- AlFe2Ti in Fm-3m: PET-OMat-S (machine-learned potential) unit-cell volume 197.4 Å³, number of atoms in the cell 16, volume per atom 12.34 Å³
- SnCdCu2TeSe3 in Cm: r²SCAN+rVV10 conventional cell volume 408.6 Å³, number of formula units Z 2, volume per atom 25.54 Å³